crystal, method, remark, electron barrier [eV], hole barrier [eV]
Fm-3m TaN(100) on Cc Ga2Se3(010), r2SCAN+rVV10 with HSE06 band edges, this method failed a lab check: a barrier's change between two metals on one substrate, 0.806, 1.25
Mo3Ge on a GaP(110) substrate, r2SCAN with HSE06 band edges, this method failed its lab check, 1.15, 1.08